| Crystal | Space group | Case | Method | Remark | Result |
|---|---|---|---|---|---|
| MgZn3Se4 | P-43m | Bi on Se's site | r2SCAN, against HSE06's band edges | - | donor energy level below the bottom of the conduction band 1.79 eV; acceptor energy level EA measured from the top of the valence band 1.57 eV; trap depth of the deepest defect level, relative to the nearest band edge 1.07 eV |
| MgCd3Te4 | P-43m | interstitial Li | a hydrogen-like model (on r2SCAN+rVV10's band mass) | a hydrogen-like estimate | donor energy level below the bottom of the conduction band 0.02 eV; trap depth of the deepest defect level, relative to the nearest band edge 0.02 eV |
| As2BeGe | No. 122 | interstitial hydrogen (H_i) | r2SCAN, against HSE06's band edges | - | donor energy level below the bottom of the conduction band 0.35 eV; acceptor energy level EA measured from the top of the valence band 0.95 eV; trap depth of the deepest defect level, relative to the nearest band edge 0.35 eV; E_f(H_i⁺, EF = E_VBM) 1.48 eV |
| N3WY | No. 15 | palladium atom occupying an yttrium lattice site (Pd_Y) | r2SCAN, against HSE06's band edges | - | donor energy level below the bottom of the conduction band 2.09 eV; acceptor energy level EA measured from the top of the valence band 1.81 eV; trap depth of the deepest defect level, relative to the nearest band edge 1.56 eV |
| CuHgBe2InTe5 | C2 | interstitial H | r2SCAN, against HSE06's band edges | - | donor energy level below the bottom of the conduction band 1.15 eV; acceptor energy level EA measured from the top of the valence band 0.51 eV; trap depth of the deepest defect level, relative to the nearest band edge 0.51 eV; E_f(H_i⁺, EF = E_VBM) 1.27 eV |
| Hg4S3Te | No. 31 | interstitial hydrogen (H_i) | a hydrogen-like model (on r2SCAN's band mass) | a hydrogen-like estimate | donor energy level below the bottom of the conduction band 0.00 eV; trap depth of the deepest defect level, relative to the nearest band edge 0.00 eV |